Calculated properties

When Ti3Au in P4/mmm is calculated with EAM (force field) (remark: doubtful: it relaxed to a cell whose proportions differ from the given one's by over 8%), the unit cell volume is 71.95 Å³, the number of atoms in the cell is 4 and the volume per atom is 17.99 Å³. When Au2InGa2 in P6_3/mmc, No. 194 is calculated with SevenNet-l3i5 (machine-learned potential), the unit cell volume (10 atoms) is 212.5 Å³ and the volume per atom is 21.25 Å³.